First-principles data

[DFT-r2SCAN] SrPt3Al2 in P6/mmm: lowest optical phonon at the zone centre (negative if imaginary) = 50.30 cm⁻¹